In2Se3-tet/WSi₂N₄ heterobilayer by r2SCAN+rVV10 with HSE06 band edges => electron barrier from the lower sheet into the upper -1.02 eV
TeO₂/SnS₂ heterobilayer by r2SCAN+rVV10 with HSE06 band edges => electron barrier from the lower sheet into the upper 1.97 eV
MgCl₂/MoSTe heterobilayer by r2SCAN+rVV10 with HSE06 band edges => electron barrier from the lower sheet into the upper 1.41 eV
YOBr/BiOI heterobilayer by r2SCAN+rVV10 with HSE06 band edges => electron barrier from the lower sheet into the upper 2.70 eV
HfS₂/ZrSe₂ heterobilayer by r2SCAN+rVV10 with HSE06 band edges => electron barrier from the lower sheet into the upper 0.0590 eV
PtTe₂/HfSSe heterobilayer by r2SCAN+rVV10 with HSE06 band edges (remark: unreliable, as it has next to no gap) => electron barrier from the lower sheet into the upper 0.631 eV